Calculated properties

cubic NaBC4N4 [Fd-3m]; r2SCAN shifted to the HSE06 gap; refractive index at long wavelengths 1.45; electronic permittivity 2.11; refractive index at 589 nm 1.47; Abbe number 46; onset of direct absorption at 1 per μm 8.22 eV; calculated onset above band gap 0.01 eV
monoclinic Li2Tl2NpSe4 [C2/m]; r2SCAN+rVV10 shifted to the HSE06 gap; refractive index at long wavelengths 2.67; electronic permittivity 7.13; refractive index at 589 nm 3.04; birefringence at long wavelengths 0.132; birefringence at 589 nm 0.196; onset of direct absorption at 1 per μm 2.20 eV
CaPdAs [Pnma]; r2SCAN shifted to the HSE06 gap; refractive index at long wavelengths 5.10; electronic permittivity 26.0; refractive index at 589 nm 4.15; birefringence at long wavelengths 2.893; birefringence at 589 nm 0.883; onset of direct absorption at 1 per μm 0.69 eV
triclinic LaBO3 [P-1]; r2SCAN shifted to the HSE06 gap; refractive index at long wavelengths 1.79; electronic permittivity 3.20; refractive index at 589 nm 1.81; birefringence at long wavelengths 0.097; birefringence at 589 nm 0.101; Abbe number 58; vs experiment: LaBO3 (Pnma): refractive index 1.882 (at 589 nm, greatest principal value)
monoclinic Rb3PmAc2Se6 [C2/m]; r2SCAN+rVV10 shifted to the HSE06 gap; refractive index at long wavelengths 2.19; electronic permittivity 4.80; refractive index at 589 nm 2.32; birefringence at long wavelengths 0.102; birefringence at 589 nm 0.135; Abbe number 12
monoclinic BaAg2TiF8 [P2/m]; r2SCAN shifted to the HSE06 gap; refractive index at long wavelengths 1.63; electronic permittivity 2.67; refractive index at 589 nm 1.66; birefringence at long wavelengths 0.045; birefringence at 589 nm 0.052; Abbe number 31
monoclinic Cs2MgZn2S4 [C2/m]; r2SCAN+rVV10 shifted to the HSE06 gap; refractive index at long wavelengths 2.14; electronic permittivity 4.56; refractive index at 589 nm 2.21; birefringence at long wavelengths 0.055; birefringence at 589 nm 0.062; Abbe number 21
rhombohedral Cs2U3HfO12 [R-3m]; r2SCAN shifted to the HSE06 gap; refractive index at long wavelengths 1.97; electronic permittivity 3.87; refractive index at 589 nm 2.02; birefringence at long wavelengths 0.000; birefringence at 589 nm 0.011; Abbe number 23
tetragonal ReGaSi [P4/nmm]; r2SCAN shifted to the HSE06 gap; refractive index at long wavelengths 4.26; electronic permittivity 18.2; refractive index at 589 nm 4.97; birefringence at long wavelengths 0.298; birefringence at 589 nm 1.454; onset of direct absorption at 1 per μm 1.32 eV
monoclinic NaBaP3O6N3H3 [C2/m]; r2SCAN shifted to the HSE06 gap; refractive index at long wavelengths 1.66; electronic permittivity 2.75; refractive index at 589 nm 1.67; birefringence at long wavelengths 0.034; birefringence at 589 nm 0.035; Abbe number 69
Rb3Mn2SnCl9 [P-3m1]; r2SCAN+U+rVV10 shifted to the HSE06 gap; refractive index at long wavelengths 1.84; electronic permittivity 3.38; refractive index at 589 nm 1.89; birefringence at long wavelengths 0.007; birefringence at 589 nm 0.006; Abbe number 20
rhombohedral RbScIn2Br6 [R-3]; r2SCAN+rVV10 shifted to the HSE06 gap; refractive index at long wavelengths 1.97; electronic permittivity 3.88; refractive index at 589 nm 2.05; birefringence at long wavelengths 0.018; birefringence at 589 nm 0.021; Abbe number 15
monoclinic Na3Ce2AcS6 [C2/m]; r2SCAN+rVV10 shifted to the HSE06 gap; refractive index at long wavelengths 2.06; electronic permittivity 4.24; refractive index at 589 nm 2.12; birefringence at long wavelengths 0.102; birefringence at 589 nm 0.116; Abbe number 24
CaCr2S4 [Imma]; r2SCAN shifted to the HSE06 gap; refractive index at long wavelengths 2.70; electronic permittivity 7.26; refractive index at 589 nm 3.11; birefringence at long wavelengths 0.038; birefringence at 589 nm 0.089; onset of direct absorption at 1 per μm 2.19 eV
monoclinic Fr2Cd2S3 [C2/m]; r2SCAN+rVV10 shifted to the HSE06 gap; refractive index at long wavelengths 2.16; electronic permittivity 4.66; refractive index at 589 nm 2.30; birefringence at long wavelengths 0.071; birefringence at 589 nm 0.097; onset of direct absorption at 1 per μm 2.41 eV
monoclinic Mg2Hg2RuO6 [C2/m]; r2SCAN shifted to the HSE06 gap; refractive index at long wavelengths 2.24; electronic permittivity 5.01; refractive index at 589 nm 2.39; birefringence at long wavelengths 0.398; birefringence at 589 nm 0.527; onset of direct absorption at 1 per μm 2.67 eV